[PBEsol] rhombohedral Cd2HfO6Sn (R3), biaxial ε∥ = +1.5%, (0001) plane: static relative permittivity = 24
[LDA] tetragonal CsHgLiTe2 (I-4m2) (remark: doubtful): static relative permittivity = 13
[r²SCAN and r²SCAN+rVV10] CaBi2F12 (P-1): static relative permittivity = 6
[PBEsol] orthorhombic LaLu3O6 (Pmn2_1), biaxial ε∥ = -1%, (100) plane: static relative permittivity = 25
[r²SCAN+U and HSE06] LiMn(SO4)(OH) (P21/c): static relative permittivity = 7
[r2SCAN] rhombohedral InS6Y3 (R3): static relative permittivity = 17
[r2SCAN] monoclinic Cu2S3Si: static relative permittivity = 10
[r²SCAN and r²SCAN+rVV10] monoclinic silicon diselenide (P2_1/c): static relative permittivity = 6
[PBEsol] tetragonal cadmium silicon phosphide (I-42d), biaxial ε∥ = +2%, (100) plane: static relative permittivity = 14
[r2SCAN] monoclinic La3O3Sb (C2/m): static relative permittivity = 27
[revPBE] alpha-BiBO (C2) (remark: it relaxed far from the starting structure): static relative permittivity = 8 [expt.: static permittivity = 13.8 (α, single crystal, 298 K, component eps33, constant stress)]
[r²SCAN+rVV10 and PBEsol+U] monoclinic Ga4MnSe8Zn (C2): static relative permittivity = 10
[r2SCAN] triclinic O12Y4Zr3 (P1): static relative permittivity = 21
[r²SCAN and r²SCAN+rVV10] orthorhombic CsDyTe3Zn (Cmcm): static relative permittivity = 12
[r²SCAN and r²SCAN+rVV10] orthorhombic Cd4Se3Te (Pmm2): static relative permittivity = 10
[HSEsol] orthorhombic Cd4S3Se (Pmn2_1): static relative permittivity = 9